First-principles data

compound, symmetry, functional, remark, electron self-trapping energy [eV]
Lu2Pb2O7, Fd-3m, DFT-r2SCAN, no self-trapped carrier was found, 0.00